When ScY2LaSe6 (R3, no. 146) (at T = 600 K) is calculated with r²SCAN+rVV10, the cubic forces at classical thermal displacements percent of harmonic is 28, the four phonon percent of heat carrying phonons scattering is 15 and the tunnelling percent of conductivity is 30.
When 1L-ZrSe3/1L-BiOI is calculated with r²SCAN+rVV10, the binding energy is 13.4 meV/Å², the spacing is 3.69 Å and the interface dipole is 0.0331 eV.
When PtMo12Si3 (Pmmm, no. 47) is calculated with r²SCAN, the electrons per atom (filled shells, Mo 4d) is 5.3, the band centre from the Fermi level (filled shells, Mo 4d) is -3.02 eV, the electrons per atom (filled shells, Pt 5d) is 8.7, the band centre from the Fermi level (filled shells, Pt 5d) is -4.54 eV, the electrons per atom (filled shells, Si 3p) is 2.8 and the band centre from the Fermi level (filled shells, Si 3p) is -4.36 eV.
We ran a learned potential (on structures that it relaxed and DFT didn't) on Mg2SnSe4 (P2/m) (ion: Ag, by: interstitial, directions: 1) and found that its migration barrier for interstitial Ag along the easiest path, by a learned potential is 0.62 eV.